Calculated properties

Tb3Mg11Ru2 in P4/mmm by DFT-r2SCAN → theoretical density 4.52 g/cm³, energy above the convex hull of competing phases 116 meV/atom, density of states at the Fermi level 0.55 per eV per atom
cubic CsSnBr3 in Pm-3m by r²SCAN+rVV10 → theoretical density 4.24 g/cm³, energy above the convex hull of competing phases 6 meV/atom, cohesive energy Ec 3.09 eV per atom
K2TeSe2 in Immm by r²SCAN+rVV10 → theoretical density 3.97 g/cm³, cohesive energy Ec 2.91 eV per atom
orthorhombic K2PdBi2 in Cmcm by r²SCAN+rVV10 → theoretical density 6.00 g/cm³, cohesive energy Ec 2.73 eV per atom
Sn3Br2Cl4 in Pnma by optB86b-vdW → theoretical density 4.40 g/cm³, energy above the convex hull of competing phases 3 meV/atom
orthorhombic RbY2Cl7 in Cmmm by DFT-r2SCAN → theoretical density 2.80 g/cm³, energy above the convex hull of competing phases 36 meV/atom, cohesive energy Ec 4.38 eV per atom
cubic Bi4Si3O12 in I-43m by DFT-r2SCAN → theoretical density 7.28 g/cm³, cohesive energy Ec 5.03 eV per atom [measured: Bi4Si3O12 (eulytite, I-43d): density 6.6 g/cm³ (298 K, specific gravity)]
tetragonal Pd6As in P4/mmm by DFT-r2SCAN → theoretical density 10.84 g/cm³, energy above the convex hull of competing phases 9 meV/atom, cohesive energy Ec 4.15 eV per atom, density of states at the Fermi level 0.57 per eV per atom
orthorhombic RhBeAl in Pnma by DFT-r2SCAN → theoretical density 6.47 g/cm³, energy above the convex hull of competing phases 257 meV/atom, cohesive energy Ec 4.89 eV per atom, density of states at the Fermi level 0.34 per eV per atom
monoclinic Zn2BeH2F4 in C2 by DFT-r2SCAN → theoretical density 3.37 g/cm³, energy above the convex hull of competing phases 55 meV/atom, cohesive energy Ec 3.64 eV per atom
tetragonal Re2MnB2 in P4/mbm by DFT-r2SCAN → theoretical density 14.37 g/cm³, energy above the convex hull of competing phases 64 meV/atom, cohesive energy Ec 6.43 eV per atom, density of states at the Fermi level 0.30 per eV per atom
monoclinic Sb2Te2S in P21/m by r²SCAN+rVV10 → theoretical density 5.54 g/cm³, energy above the convex hull of competing phases 18 meV/atom, cohesive energy Ec 2.91 eV per atom